Computed values

1. BaCsPaS4 (space group I4mm): r2SCAN+rVV10 barycentre of the filled part of the Pa 5f band referenced to the valence band edge E_v -1.24 eV, S 3p orbital occupancy per atom 4.7, barycentre of the filled part of the S 3p band referenced to the valence band edge E_v -1.58 eV